| Compound | Functional | Electron mass (in the ab plane) [m_e] | Electron mass (along c) [m_e] |
|---|---|---|---|
| langasite-type Ba3Ga2Ge4O14 | r2SCAN meta-GGA | 0.39 | 0.36 |